When Ba2Pt2Cu [Immm, #71] is calculated with r2SCAN (remark: metallic, and in good metals electrons carry most of the heat), the bulk over shear modulus is 2.68, the longitudinal sound speed is 3.11 km/s, the transverse sound speed is 1.55 km/s, the mean sound speed is 1.74 km/s, the Debye temperature is 177 K and the minimum lattice thermal conductivity is 0.40 W/(m K).
When a (010)-oriented surface of RbAgPS3 [P-1, #2] is calculated with r2SCAN, the surface energy is 0.11 J/m2.
We ran r2SCAN+U on NH4NiGa2(PO4)3·2H2O [C2/c, #15] and found that its mean Bader basin volume (N) is 15.5 Å³, its mean Bader basin volume (H) is 2.4 Å³, its mean Bader basin volume (Ni) is 9.2 Å³, its mean Bader basin volume (Ga) is 7.7 Å³, its mean Bader basin volume (P) is 2.8 Å³ and its mean Bader basin volume (O) is 15.5 Å³.
We ran HSE06 on H4MnO2F2 [C2/m, #12] (in the unit cell of H4CuO2F2) and found that its onset of strong absorption (10 per μm) is 8.690 eV, its reflectance at 589 nm is 3.745 %, its refractive index at 589 nm is 1.480, its extinction coefficient at 589 nm is 0.000, its refractive index at 193 nm is 1.579 and its extinction coefficient at 193 nm is 0.024.
When Sr2Ni4GeP3 [P4mm, #99] is calculated with r2SCAN, the permittivity at 633 nm (ε1) is -4.1 and the permittivity at 633 nm (ε2) is 8.1.
When Pb2O3 [Cmcm, #63] is calculated with r2SCAN+rVV10, the isochoric specific heat at 298 K is 0.232 J/(g K).
When Cu3Al [I4/mmm, #139] (in the unit cell of Co3Al) is calculated with MACE-MPA-0 (machine-learned potential), the lowest optical phonon at the zone centre (negative if imaginary) is 184.7 cm⁻¹.
When CaI2 on WTe2 is calculated with r2SCAN+rVV10, the binding energy is 11.0 meV/Å², the spacing is 3.92 Å and the interface dipole is -0.0633 eV.
We ran r2SCAN with HSE06 band edges on antisite P on the Ga sublattice in CuPt-type In0.5Ga0.5P and found that its unpaired electrons (charge +2) is 0.00, its unpaired electrons (charge +1) is 1 and its unpaired electrons (charge 0) is 0.00.
When electrons in Ba4PtTi2O10 [Cmce, #64] is calculated with HSE06+SOC, the Seebeck coefficient at 600 K (doping 1e+18 per cm³) is -697 μV/K, the Seebeck coefficient at 600 K (doping 1e+19 per cm³) is -498 μV/K, the Seebeck coefficient at 600 K (doping 1e+20 per cm³) is -301 μV/K and the Seebeck coefficient at 600 K (doping 1e+21 per cm³) is -115 μV/K.
We ran r2SCAN+rVV10 on InSe(0001) (P-6m2) with a MoP(0001) overlayer and found that its shortest distance across is 2.49 Å and its interface dipole is -0.904 eV.
We ran r2SCAN+U and HSE06 on Co2PdRhO6 [R3] and found that its electronic permittivity is 10.7, its ionic permittivity is 2.92, its refractive index is 3.27, its birefringence is 0.227, its reflectance below the gap is 0.282 and its electronic polarisability is 18.2 Å³ per formula unit.
When a (11-20)-oriented surface of CoAg [P3m1, #156] (film thickness 8.1 Å) is calculated with rev-vdW-DF2, the net moment is 0.86 μB/atom.
When MgCoTi(AsO4)3 [R3c] is calculated with r2SCAN+U, the energy of formation is -1.88 eV/atom.
We ran r2SCAN on PdZn15 [P-6m2, #187] and found that its states at the Fermi level is 0.15 per eV per atom.
We ran PET-MAD-S 1.6 (machine-learned potential) on Pt3Ag2Cu [P-3m1, #164] (+1% [11-20] uniaxial strain) and found that its volume is 15.3 Å³/atom.